TaInZn2N4 (#31), holes in the valence band | HSE06+SOC | Seebeck coefficient at 600 K (doping 1e+18 per cm³): 645 μV/K | Seebeck coefficient at 600 K (doping 1e+19 per cm³): 448 μV/K | Seebeck coefficient at 600 K (doping 1e+20 per cm³): 260 μV/K | Seebeck coefficient at 600 K (doping 1e+21 per cm³): 122 μV/K
strontium magnesium pyrophosphate (SrMgP2O7) (#14), electron carriers | r²SCAN+SOC | Seebeck coefficient at 600 K (doping 1e+18 per cm³): -492 μV/K | Seebeck coefficient at 600 K (doping 1e+19 per cm³): -296 μV/K | Seebeck coefficient at 600 K (doping 1e+20 per cm³): -122 μV/K
molybdenum diphosphide (MoP2) (#36), electron carriers | HSE06+SOC | Seebeck coefficient at 600 K (doping 1e+18 per cm³): 1 μV/K | Seebeck coefficient at 600 K (doping 1e+19 per cm³): 1 μV/K | Seebeck coefficient at 600 K (doping 1e+20 per cm³): 0 μV/K | Seebeck coefficient at 600 K (doping 1e+21 per cm³): -18 μV/K
anti-La2O3-type Mg3Sb2, electron carriers | HSE06+SOC | Seebeck coefficient at 600 K (doping 1e+18 per cm³): -501 μV/K | Seebeck coefficient at 600 K (doping 1e+19 per cm³): -378 μV/K | Seebeck coefficient at 600 K (doping 1e+20 per cm³): -196 μV/K | Seebeck coefficient at 600 K (doping 1e+21 per cm³): -70 μV/K